DFT results

When Rb₃YAc₂S₆ (space group C2/m, #12) is calculated with r2SCAN+rVV10, the electrons per atom (filled shells, Rb 4p) is 6.0, the band centre from the valence band top (filled shells, Rb 4p) is -9.79 eV, the electrons per atom (filled shells, Y 4d) is 1.7, the electrons per atom (filled shells, Ac 6d) is 1.8, the electrons per atom (filled shells, Ac 5f) is 0.5 and the band centre from the valence band top (filled shells, Ac 5f) is -1.97 eV. We ran r2SCAN+rVV10 on Sr₂PbSe₃ (space group Immm, #71) and found that its mean electron effective mass is 0.23 m_e. When SrAg₄F₁₂ (space group Im-3m, #229) is calculated with r2SCAN, the electrons per atom (filled shells, Ag 4d) is 9.1, the band centre from the Fermi level (filled shells, Ag 4d) is -3.26 eV, the electrons per atom (filled shells, F 2p) is 5.6 and the band centre from the Fermi level (filled shells, F 2p) is -3.48 eV. We ran r2SCAN on Ni₂ZrGe (space group Pnma, #62) and found that its density is 8.18 g/cm³, its energy above competing phases is 70 meV/atom, its cohesive energy is 5.32 eV/atom and its states at Fermi level is 0.48 per eV per atom. We ran r2SCAN on ThFe₂SiC (space group Cmcm, #63) and found that its volume is 14.9 Å³/atom. When Zr4CoRu3 (space group P4/mmm) is calculated with r2SCAN, the plasma frequency is 3.97 eV, the rms Fermi velocity is 5.09 ×10⁵ m/s, the resistivity times mean free path is 17.9 ×10⁻¹⁶ Ω m², the lowest plasma frequency is 3.16 eV, the highest plasma frequency is 4.32 eV and the resistivity times mean free path along best axis is 15.7 ×10⁻¹⁶ Ω m². We ran r2SCAN on Al5AsSb4 (space group R3m) (+0.75% shear strain between [0001] and [11-20]) and found that its energy relative to the unstrained cell is 0.149 meV/atom and its shear stress is 0.227 GPa. We ran r2SCAN+U on gamma-cupric molybdate and found that its lowest optical vibration at Γ is 66 cm⁻¹.